DFT results

Formula  Symmetry  System  Functional  Remark  Result
Rb3GaP2  Ibam, no. 72  -  r2SCAN+rVV10 shifted to the HSE06 gap  -  refractive index n along [100] at λ = 589 nm 3.06; refractive index n along [010] at λ = 589 nm 2.89; refractive index along the c axis at 589 nm 2.92
CsPbVSe4  Pnma, no. 62  -  r2SCAN+rVV10  -  ΔHf -0.94 eV per atom
ZrMn2Si2  I4/mmm, no. 139  -  DFT-r2SCAN  -  ratio of absorption cross-section to particle volume for a small sphere suspended in water at wavelengths of 400 to 700 nm 16 μm²/μm³; ratio of absorption cross-section to particle volume for a small sphere suspended in water at wavelengths of 700 to 1350 nm 5.8 μm²/μm³
LaAl  Cmcm, no. 63  -  DFT-r2SCAN  -  V/N 26.6 Å³/atom
Ni5Ga2Al  Cmmm, no. 65  -  DFT-r2SCAN  -  Ni 3d partial density of states at the Fermi level per eV per Ni atom 0.53; Ga 4s partial density of states at the Fermi level per eV per Ga atom 0.027; Ga 4p partial density of states at the Fermi level per eV per Ga atom 0.28; Al 3p partial density of states at the Fermi level per eV per Al atom 0.17
TiSn3S6Te2  P3m1, no. 156  neutral missing sulfur atom (VS) (site 5 of 6), 36-atom cell, from the pure elements  r2SCAN+D3(BJ)  -  formation enthalpy 1.90 eV
RhZn2Ga (0001)  P63/mmc, no. 194  4.0 Å film  TM  doubtful: it includes the strain energy of another functional's geometry  surface formation energy 1.49 J/m2
RaSn2Cl6  C2/m, no. 12  -  r2SCAN+rVV10  -  in-plane electron effective mass 0.42 m_0; electron effective mass for density of states calculations 1.9 m_0; conduction-band effective DOS at room temperature 6.5e+19 per cm³; energy offset of the second conduction band from the first 0.36 eV; effective mass of a hole (m*h) 1.8 m_0; effective mass of holes within the layers 1.7 m_0